First-principles data

PdPt<sub>2</sub>Bi [Imma, #74] by r²SCAN → quadrupole coupling size (Bi) 133 MHz, highest NQR line (Bi) 20.4 MHz
Rb<sub>5</sub>O<sub>2</sub>I [Cmcm, #63] by r2SCAN+rVV10 → quadrupole coupling size (I) 49.6 MHz, highest NQR line (I) 13.4 MHz
ScTi2S4 [C2/m] by r²SCAN → quadrupole coupling size (Ti) 17.1 MHz, highest NQR line (Ti) 3.67 MHz
Ca2ScZrSb4 [P2/m] by r2SCAN+rVV10 → quadrupole coupling size (Zr) 6.42 MHz, highest NQR line (Zr) 1.71 MHz
CuMn2O4 [I41/amd] by r2SCAN+U → quadrupole coupling size (Mn) 12.4 MHz, highest NQR line (Mn) 3.31 MHz, field gradient Vzz (O) 1.55 ×10²¹ V/m², field gradient's asymmetry (O) 0.83, quadrupole coupling size (O) 0.962 MHz, highest NQR line (O) 0.262 MHz
Ca<sub>2</sub>Ni<sub>3</sub>Ge [P6<sub>3</sub>/mmc, #194] by r²SCAN → quadrupole coupling size (Ni) 9.88 MHz, highest NQR line (Ni) 4.95 MHz, field gradient Vzz (Ge) 0.11 ×10²¹ V/m², field gradient's asymmetry (Ge) 0.00, quadrupole coupling size (Ge) 0.515 MHz, highest NQR line (Ge) 0.086 MHz
Zn2(BO3)Cl [R-3c] by r²SCAN → quadrupole coupling size (B) 2.50 MHz, highest NQR line (B) 1.25 MHz, field gradient Vzz (O) -6.45 ×10²¹ V/m², field gradient's asymmetry (O) 0.90, quadrupole coupling size (O) 3.99 MHz, highest NQR line (O) 1.07 MHz
Pd2VTe6 [C2/m] by r2SCAN+rVV10 → quadrupole coupling size (V) 7.09 MHz, highest NQR line (V) 1.49 MHz
Ca<sub>4</sub>SbAs<sub>2</sub> [I-42d, #122] by r2SCAN+rVV10 → quadrupole coupling size (Sb) 83.6 MHz, highest NQR line (Sb) 25.1 MHz, field gradient Vzz (As) -5.58 ×10²¹ V/m², field gradient's asymmetry (As) 0.47, quadrupole coupling size (As) 41.9 MHz, highest NQR line (As) 21.7 MHz
HfMnZn<sub>17</sub> [R3m, #160] by r²SCAN → quadrupole coupling size (Mn) 22.8 MHz, highest NQR line (Mn) 6.84 MHz
Cs<sub>2</sub>RbCd<sub>2</sub>Cl<sub>7</sub> [I4/mmm, #139] by r2SCAN+rVV10 → quadrupole coupling size (Rb) 1.58 MHz, highest NQR line (Rb) 0.791 MHz, field gradient Vzz (Cd) -2.51 ×10²¹ V/m², field gradient's asymmetry (Cd) 0.00
Mg<sub>2</sub>PdAl<sub>3</sub> [R-3m, #166] by r²SCAN → quadrupole coupling size (Al) 4.36 MHz, highest NQR line (Al) 1.18 MHz
KBaFeF<sub>6</sub> [P312, #149] by r2SCAN+U → quadrupole coupling size (Ba) 1.68 MHz, highest NQR line (Ba) 0.839 MHz, field gradient Vzz (Fe) 0.148 ×10²¹ V/m², field gradient's asymmetry (Fe) 0.00, field gradient Vzz (F) 6.76 ×10²¹ V/m², field gradient's asymmetry (F) 0.23
Au<sub>2</sub>MnAl [P4/mmm, #123] by r²SCAN → quadrupole coupling size (Al) 3.95 MHz, highest NQR line (Al) 1.19 MHz
BaCuPuTe<sub>3</sub> [Cmcm, #63] by r2SCAN+rVV10 → quadrupole coupling size (Cu) 4.85 MHz, highest NQR line (Cu) 2.56 MHz
La6SbO12 [R-3] by r²SCAN → quadrupole coupling size (Sb) 71.5 MHz, highest NQR line (Sb) 21.4 MHz